Calculated properties

ordered Hf$_{0.25}$Zr$_{0.75}$Pd [Pm, No. 6] | r2SCAN meta-GGA | Fermi-level density of states g(E$_{F}$) in the presence of SOC 0.74 per eV per atom
BiAm3Ru4O14 [R-3m] | r2SCAN meta-GGA | Fermi-level density of states g(E$_{F}$) in the presence of SOC 0.36 per eV per atom